Calculated properties

compound, symmetry, theory, result, measured
CePd2Al5, Immm, PBEsol, "log10 of the Kondo temperature in K 0.3; share of the time for which Ce's 4f shell is empty, in the Kondo model 1 %; mean strength of the 4f shell's mixing over the 3 eV below the Fermi level 65 meV", -
gallium(II) oxide, Pbca, r2SCAN+rVV10, density 5.04 g/cm³; energy above competing phases -7 meV/atom; cohesive energy 4.74 eV/atom, -
Ag1 F1 Sr1 Te1, P4/nmm, HSE06, theoretical band gap 2.29 eV, -
zirconium tin carbide MAX phase, -, "PBEsol, quasi-harmonic to first order", mean linear thermal expansion at 300 K by PBEsol 7.4 10⁻⁶/K; mean linear thermal expansion from 300 to 1000 K by PBEsol 8.2 10⁻⁶/K; mean Grüneisen parameter at 300 K by PBEsol 1.50; thermal pressure coefficient at 300 K by PBEsol 3.03 MPa/K, "linear thermal expansion coefficient = 8.3 10⁻⁶/K (211 MAX phase, polycrystal, dilatometry)"